Simulation summary

We ran r2SCAN+rVV10 on a sheet of BN (space group P-6m2) (2 layers) and found that its cleavage energy is 0.4 J/m2.
When C11b Ti₂Pd is calculated with MEAM (force field) (remark: doubtful: it relaxed to a cell whose proportions differ from the given one's by over 8%), the lowest optical phonon at the zone centre (negative if imaginary) is 188.4 cm⁻¹.
When tetragonal Ba₂CuMoO₆ (space group I4/mmm) is calculated with HSE06, the net magnetic moment is 0.0 μB/atom.
We ran PBEsol on tetragonal ScYN₂ (space group P4/nmm) (remark: without LO-TO splitting) and found that its highest zone-center phonon frequency is 612 cm-1.